Computed values

Crystal; Symmetry; Case; Functional; Remark; Result
Cs2Se3V; Cmcm, no. 63; -; r²SCAN+rVV10; -; site-projected magnetic moment of V 1.12 μ_B
Ti3O5 (trititanium pentoxide); Cmc2_1, no. 36; -; r²SCAN+U; -; "number of electrons in occupied 3d states per Ti atom 2.0; titanium 3d band centre (filled states only, valence band top at zero) -4.47 eV; number of electrons in occupied 2p states per O atom 5.0; oxygen 2p band centre (filled states only, valence band top at zero) -5.35 eV"
Mo2O11PbSe2; P-1, no. 2; -; r²SCAN and r²SCAN+rVV10; -; highest polar longitudinal optical phonon frequency 982 cm-1
In2AlPSb2; I-4m2; Pb substituting for Al, 1 in 5; PET-OMat-S (machine-learned potential); -; substitution energy E_sub 0.9 eV
TaB2(10-11) [P6/mmm] contact on HfO2(100) [P4_2/nmc]; -; -; r²SCAN+rVV10 with HSE06 band edges; this method failed a lab check: a barrier's change between two metals on one substrate; "φ_Bn 2.14 eV; φ_Bp 4.17 eV"
PtAu2; C2/m; -2.4% uniaxial strain along [100]; CHGNet 0.3.0 (machine-learned potential); without LO-TO splitting; top zone-centre optical mode 117 cm-1
La4B3C4; P2/m; -; DFT-r2SCAN; -; "elastic tensor component C44 13.4 GPa; elastic tensor component C55 39.1 GPa; elastic tensor component C66 62.9 GPa; elastic tensor component C15 -0.3 GPa; elastic tensor component C25 -1.5 GPa; elastic tensor component C35 31.1 GPa"
F4PbRb2; Pbam, no. 55; -; DFT-r2SCAN; -; formation energy -2.7 eV per atom